Calculated properties

r2SCAN predicts that Nb3CrRu2 in P4/mmm has a net magnetic moment μ of 0.0 μB per atom.

r2SCAN gives MnFeB in P4/nbm ((2+2) SL) a net magnetic moment μ of 1.1 μB per atom.

r2SCAN predicts that Ag2CuPtO4 in P2/m has a net magnetic moment μ of 0.0 μB per atom.

PBEsol gives Mn2CoIrPt4 in P4/mmm (1 + 1 superlattice) a net magnetic moment μ of 1.0 μB per atom.

r2SCAN gives ScTiAu4 in P4/mmm (remark: the magnetic order is undecided) a net magnetic moment μ of 0.0 μB per atom.

r2SCAN+U+rVV10 predicts that MnFeO2(OH) in Cmc21 has a net magnetic moment μ of 0.0 μB per atom.

r2SCAN predicts that CrV4Se8 in F-43m has a net magnetic moment μ of 0.8 μB per atom.

r2SCAN gives MnInCr4Se8 in F-43m a net magnetic moment μ of 1.3 μB per atom.

r2SCAN predicts that Fe2MnAl in F-43m has a net magnetic moment μ of 2.0 μB per atom. Experimentally, Fe2MnAl (L2_1, Fm-3m) has a saturation moment per atom of 0.395 μB.

r2SCAN+rVV10 predicts that BaSn2S3 in P21/m has a net magnetic moment μ of 0.0 μB per atom.

r2SCAN gives VFeCo4Ga2 in R-3m (remark: the magnetic order is undecided) a net magnetic moment μ of 0.0 μB per atom.

r2SCAN gives AgSbSO2F6 in P21/c a net magnetic moment μ of 0.0 μB per atom.

r2SCAN gives Ba24Hf5MoO36 in P-3 (remark: the magnetic order is undecided) a net magnetic moment μ of 0.0 μB per atom.

r2SCAN gives Ge5Te6 in C2/c a net magnetic moment μ of 0.0 μB per atom.

r2SCAN gives La2TiPd3Sb4 in P-4m2 a net magnetic moment μ of 0.2 μB per atom.

HSE06+D3 gives ZnSiSb2 in I-42d a net magnetic moment μ of 0.0 μB per atom.